Simulation summary

Hf2PSe2 [R-3m, no. 166]
functional: rVV10
lowest optical phonon frequency at Γ (imaginary shown as negative): 69.87 cm⁻¹

C7H2Ag2O6 [C2/c], holes
functional: HSE06 + spin-orbit coupling
S at carrier concentration 1e+18 cm⁻³ and T = 600 K: 685 uV/K
S at carrier concentration 1e+19 cm⁻³ and T = 600 K: 486 uV/K
S at carrier concentration 1e+20 cm⁻³ and T = 600 K: 291 uV/K
S at carrier concentration 1e+21 cm⁻³ and T = 600 K: 117 uV/K

BiInCs2I6 [Fm-3m, no. 225]
functional: B3PW91
calculated energy band gap: 1.31 eV

GaSc6Se3S2 [C2/m, no. 12]
functional: r²SCAN
real dielectric function ε_1(633 nm): -1.3
ε_2 at 633 nm: 9.0